Computed values

r2SCAN meta-GGA gives the largely disordered Ti3Ni–a-HfO2 interface (remark: a learned potential made the glass) a vacuum WF of the gate electrode with the dielectric removed of 3.590 eV and an unrelaxed W_sep of 4.351 J/m2. r2SCAN meta-GGA predicts that V3TaSi2C2 [P3m1] has a formation energy of -0.59 eV atom⁻¹.